PBEsol gives YCuAl (P-62m) a PBEsol orientation-averaged coefficient of linear thermal expansion α at 300 K in the full quasiharmonic approximation of 13.2 ppm/°C and a proportion of the expansion from γ > 0 modes offset by γ < 0 modes at 300 K in PBEsol of 0.0 %.
PBEsol gives B<sub>4</sub>Lu (P4/mbm, no. 127) a PBEsol orientation-averaged coefficient of linear thermal expansion α at 300 K in the full quasiharmonic approximation of 6.1 ppm/°C and a PBEsol share of the thermal expansion from γ > 0 modes offset by γ < 0 modes at 300 K of 0.0 %.
PBEsol gives TbTl (Cmcm, no. 63) a PBEsol orientation-averaged coefficient of linear thermal expansion α at 300 K in the full quasiharmonic approximation of 13.7 ppm/°C, a proportion of the expansion from γ > 0 modes offset by γ < 0 modes at 300 K in PBEsol of 0.0 % and a PBEsol-calculated average linear TEC mismatch with a 21 × 10⁻⁶ K⁻¹ target at T = 300 K of 8.2 ppm/°C.
PBEsol, fully quasi-harmonic gives P<sub>2</sub>Pd (I-42d, no. 122) a PBEsol orientation-averaged coefficient of linear thermal expansion α at 300 K in the full quasiharmonic approximation of 5.7 ppm/°C.
PBEsol, fully quasi-harmonic gives LaSi<sub>3</sub>Tc (I4mm, no. 107) a PBEsol orientation-averaged coefficient of linear thermal expansion α at 300 K in the full quasiharmonic approximation of 8.9 ppm/°C.
PBEsol gives Ag<sub>4</sub>Yb (I4/m, no. 87) a PBEsol orientation-averaged coefficient of linear thermal expansion α at 300 K in the full quasiharmonic approximation of 25.0 ppm/°C and a proportion of the expansion from γ > 0 modes offset by γ < 0 modes at 300 K in PBEsol of 0.0 %.
PBEsol, fully quasi-harmonic predicts that NbBe2 (Fd-3m) has a PBEsol orientation-averaged coefficient of linear thermal expansion α at 300 K in the full quasiharmonic approximation of 7.4 ppm/°C.
PBEsol, fully quasi-harmonic gives calcite-type GaBO3 (R-3c) a PBEsol orientation-averaged coefficient of linear thermal expansion α at 300 K in the full quasiharmonic approximation of 6.5 ppm/°C.